B-type ytterbium sesquioxide was studied in r²SCAN+rVV10 (remark: the magnetic order is undecided), where its net moment equals 0.40 μB per atom.
defect stannite zinc indium selenide [I-42m] was studied in r2SCAN meta-GGA, where its net moment equals 0.00 μB per atom.